Simulation summary

When Co3Pt2PdNi6 [No. 25] is calculated with HSE, the net moment is 1.06 μB per atom. We ran r²SCAN on Ti2Mn2Ir2AlSi [P-4m2] and found that its net moment is 0.12 μB per atom. We ran r²SCAN on Ca3Cu2Ga9 [No. 71] and found that its net moment is 0.00 μB per atom. We ran r²SCAN on NaAgXeO2 [No. 2] and found that its net moment is 0.00 μB per atom. When Ag2CuAsTe4 [No. 82] is calculated with r2SCAN+rVV10, the net moment is 0.00 μB per atom. When MnHgSe2 [No. 166] is calculated with LDA+SOC, the net moment is 0.62 μB per atom. We ran r²SCAN on La3YNi2 [C2/m] and found that its net moment is 0.06 μB per atom. When Sc8CoNi2 [No. 12] is calculated with r²SCAN, the net moment is 0.02 μB per atom. We ran HSE on Rh4NiCu5 [No. 156] (remark: doubtful) and found that its net moment is 0.21 μB per atom. We ran r2SCAN+U on NaAc3Co2O9 [No. 150] and found that its net moment is 0.00 μB per atom. When Ag2S3 [No. 15] is calculated with HSE, the net moment is 0.00 μB per atom. When Co3AsO8 [No. 166] (at 20 GPa) is calculated with revTPSS, the net moment is 0.17 μB per atom. We ran r²SCAN on Ce3NiS6 [No. 36] and found that its net moment is 0.00 μB per atom. When AgHg2AlO4 [No. 13] is calculated with GGA-PBEsol, the net moment is 0.00 μB per atom. We ran RPBE on Co2Al5 [No. 194] and found that its net moment is 0.00 μB per atom. When ZrCuSiAs [P4/nmm] is calculated with r²SCAN, the net moment is 0.00 μB per atom.